Computed values

strontium vanadium fluoride SrVF5 (space group P21/c)
functional: r2SCAN+U
stiffness coefficient c46: 0.1 GPa